NdSF (space group P4/nmm, no. 129) | DFT (r2SCAN) | ρ: 6.00 g/cm3 | energy relative to competing phases: -55 meV/atom [expt.: density 6.06 g/cm³ (tetragonal PbFCl type, X-ray density)]